Computed values

CsGa2F7 (#123)
functional: r2SCAN, of the electrons alone, at long wavelengths
refractive index n: 1.482
refractive index anisotropy (Δn): 0.012

MoCoNi3B5 (#38), ISPIN = 1
functional: r2SCAN
mass per unit volume: 7.59 g/cm3
cohesion energy: 5.79 eV per atom
electronic DOS g(EF): 0.316 per eV per atom

TiWRuAl (#216)
functional: LDA
E_f: -0.16 eV per atom

NaTlO2 (#166)
functional: MACE-MPA-0+D3(BJ) (machine-learned potential)
volume per atom: 13.6 Å³/atom